formula	symmetry	case	method	remark	surface energy [J/m2]
SrSiAs2	I-42d	(110) surface	r2SCAN+rVV10	-	0.69
Na₂HgSn(0001) surface	P6₃/mmc	-	r2SCAN+rVV10	-	0.31
Sc2TaPd9	P4/mmm	(113) surface	r²SCAN	-	1.82
Li₂SiSe₃(310) surface	Cmc2₁	-	r2SCAN+D4	-	0.42
Zn₅Al₂S₈(112) surface	I-4m2	-	r2SCAN+rVV10	-	0.68
LaAs₂(010) surface	P2₁/c	3.4-Å-thick slab	r²SCAN	-	0.77
perovskite-type CeRh₃B(111) surface	-	terminated by a half-occupied layer of B over CeRh₃	r²SCAN	-	1.88
YRu₂GeSi(100) surface	I4mm	6.2-Å-thick slab	LDA	doubtful: it includes the strain energy of another functional's geometry	2.39
Cu₁₅AgAl₄(115) surface	P4/mmm	-	r²SCAN	-	1.44
IrRhPd(0001) surface	P-3m1	13.3-Å-thick slab	PET-OMat-S (machine-learned potential)	-	1.17
Ca4GeN4	P21/c	(100) surface, ending in Ca over N	r²SCAN	-	1.18
Pd8InSn2	Immm	(001) surface, 12.1 Å film	HSE	doubtful: it includes the strain energy of another functional's geometry	1.35
MgSc₂O₄(100) surface	Fd-3m	-	r²SCAN	may be polar	1.98
Sr₂ZnP₂(130) surface	Cmc2₁	-	r2SCAN+rVV10	-	0.84
Ti₈In₄CN₃(01-11) surface	P-3m1	-	r²SCAN	-	1.73
Ca₇SnN₆(121) surface	Ibam	-	r²SCAN	-	1.10
BaOsFeO6	P312	(11-20) surface, 7.6 Å film	CHGNet 0.3.0 (machine-learned potential)	-	0.44
Pd6Al	R-3m	(11-20) surface	r²SCAN	-	1.48
Sr2Zr3O8	C2/m	(110) surface, 11.2 Å film	r²SCAN	-	1.06
CsN2	Immm	(121) surface	r²SCAN	-	0.22
MoAl(100) surface	P4/nmm	4.8-Å-thick slab	HSEsol	doubtful: it includes the strain energy of another functional's geometry	3.04
TiNbRh₂(213) surface	I4/mmm	-	r²SCAN	-	2.22
Mg4Au2Sn	R-3m	(10-11) surface, 11.9 Å film	r2SCAN+SOC	-	0.84
Ti₂Cr₃Si(10-10) surface	P6₃/mmc	treated as non-magnetic	r²SCAN	-	2.93